We ran DFT-r2SCAN on tetragonal AlYZr in I4/mmm and found that its V/N is 24.9 Å³/atom.